{"formula": "LaAg₂Ga₂", "sg": "I4/mmm", "xc": "r2SCAN meta-GGA", "permittivity at 633 nm (ε1)": -4.3, "permittivity at 633 nm (ε2)": 12}
{"formula": "Ba₃Au₂Ga₂", "sg": "Immm", "xc": "r2SCAN meta-GGA", "permittivity at 633 nm (ε1)": -7.3, "permittivity at 633 nm (ε2)": 12}